Simulation summary

Compound & Space group & Theory & Result \\
\hline
Ce8Re13B12 & R-3m, #166 & r²SCAN & cell volume (hexagonal axes) 1418 Å³; number of atoms in the cell 99 \\
HfZn16 & Cmcm, #63 & r²SCAN & unit cell volume (68 atoms) 1007 Å³; volume per atom 14.81 Å³ \\
Sr2PdPtGe6 & Amm2 & PBEsol & volume of the conventional unit cell (Z = 2) 404.8 Å³; volume per atom 20.24 Å³ \\
B1 GaAs & - & r²SCAN & cell volume V (8 atoms) 151.2 Å³ \\
KAg2PS4 & I-42m, #121 & BLYP & volume of the conventional unit cell (16 atoms) 406.9 Å³; volume per atom 25.43 Å³ \\
Mg3ZnSe2Te2 & Pmm2, #25 & HSE06 & cell volume V 231.2 Å³; number of formula units Z 1; volume per atom 28.90 Å³ \\
Cu2SiO4 & P2/c, #13 & r²SCAN & unit cell volume (Z = 2) 144.3 Å³ \\
MgAg2SnSe3Te & Cm, #8 & PET-OMat-S (machine-learned potential) & volume of the unit cell 474.6 Å³; number of formula units Z 2 \\
MgZnTe2 & I-42d & r²SCAN & unit-cell volume 498.1 Å³; number of formula units Z 4 \\
FeRh4AuGa2 & P4/mmm & PBEsol & cell volume V (8 atoms) 110.7 Å³ \\
ordered Sn0.5Ge0.25Si0.25 & R3m, #160 & PET-OMAD-S (machine-learned potential) & unit cell volume (hexagonal axes, 12 atoms) 332.5 Å³ \\
PtAg5 & Pm, #6 & PBEsol & volume of the unit cell (Z = 1) 97.92 Å³ \\
Rb4PbNp3O12 & Im-3m & r²SCAN & volume of the conventional unit cell (40 atoms) 664.4 Å³ \\
cubic CsTaO3 & - & r²SCAN & unit cell volume 69.45 Å³; number of formula units Z 1 \\
CsBiHf2O6 & Pmc21, #26 & r²SCAN & conventional cell volume (Z = 2) 297.6 Å³; volume per atom 14.88 Å³ \\
Ga5AlAs6 & P3m1 & LDA & unit cell volume (Z = 1) 270.0 Å³ \\
Cu3Pd3S8 & R-3m, #166 & r²SCAN & volume of the conventional unit cell (hexagonal axes) 726.2 Å³; number of atoms in the cell 42 \\
ScAu & Pmma, #51 & HSE06 & cell volume V 78.10 Å³; number of atoms in the cell 4 \\
ZrNiSi4 & R-3m & r²SCAN & volume of the unit cell (hexagonal axes) 280.9 Å³; number of formula units Z 3; volume per atom 15.61 Å³ \\
CaPd5 & P6/mmm, #191 & SevenNet-0 (machine-learned potential) & cell volume (6 atoms) 111.4 Å³; volume per atom 18.56 Å³ \\
C11b Hf2Cu & - & PBE & cell volume (6 atoms) 113.2 Å³ \\
CeCu2Si2 & I4/mmm & OFR2 & unit cell volume 159.3 Å³; number of atoms in the cell 10; volume per atom 15.93 Å³ \\
CsCl-type LuPd & Pm-3m & MACE-MPA-0 (a learned potential that was trained on PBE), at its own relaxed structure and not DFT's & unit cell volume 40.76 Å³; number of atoms in the cell 2 \\
NiPtBi2 & Pmma, #51 & r²SCAN & unit cell volume (Z = 2) 169.8 Å³ \\